Simulation summary

BaSr2CaSe3S (Pm) by r2SCAN meta-GGA → E_form -2.34 eV atom⁻¹
SrMgIn (P-62m) by r2SCAN meta-GGA → E_form -0.39 eV atom⁻¹